| Crystal | Space group | Method | Remark | Result |
|---|---|---|---|---|
| BaAu3Cd2 | No. 63 | DFT-r2SCAN | - | cell volume V 598.1 Å³; number of formula units Z 4 |
| Lu2SnGeO7 | Imma | MACE-MPA-0 (machine-learned potential) | - | unit cell volume (44 atoms) 518.6 Å³ |
| antiperovskite Sr3SnO | No. 221 | DFT-r2SCAN | - | volume of the conventional unit cell (5 atoms) 136.8 Å³ |
| LaInS3 | No. 62 | DFT-r2SCAN | - | unit cell volume (Z = 4) 444.0 Å³ |
| Rb2TaNbO6 | No. 225 | PET-OMAD-S (machine-learned potential) | - | volume of the unit cell 521.7 Å³; number of atoms in the cell 40; volume per atom 13.04 Å³ |
| CdSn2As2 | No. 141 | r²SCAN+rVV10 | - | cell volume (20 atoms) 591.8 Å³ |
| TlSnSbBr6 | No. 149 | DFT-HSE06 | - | cell volume V 354.4 Å³; number of formula units Z 1 |
| WO3 | P21/c | DFT-PBEsol | - | cell volume (Z = 4) 218.1 Å³; volume per atom 13.63 Å³ |
| Lu3Bi2SbO6 | C2/m | DFT-r2SCAN | - | volume of the conventional unit cell (Z = 2) 415.5 Å³; volume per atom 17.31 Å³ |
| LaYS3 | No. 11 | DFT-HSE06 | - | cell volume V 250.4 Å³; number of atoms in the cell 10 |
| La3YBi4 | No. 65 | r²SCAN+rVV10 | - | unit cell volume (16 atoms) 561.0 Å³ |
| Ni4AlS4 | No. 215 | DFT-r2SCAN | - | unit cell volume (9 atoms) 141.5 Å³; volume per atom 15.72 Å³ |
| H4MgZnO4 | C2/m | DFT (LDA) | - | unit cell volume (20 atoms) 146.0 Å³ |
| MgCrV(PO4)2F2 | No. 2 | r²SCAN+U | - | volume of the unit cell 174.0 Å³; number of atoms in the cell 15 |
| MnPt | No. 51 | DFT-r2SCAN | not the ground state; doubtful | unit cell volume (Z = 2) 60.31 Å³; volume per atom 15.08 Å³ |
| cubic K3Bi | Fm-3m | DFT-PBEsol | - | cell volume (Z = 4) 624.3 Å³ |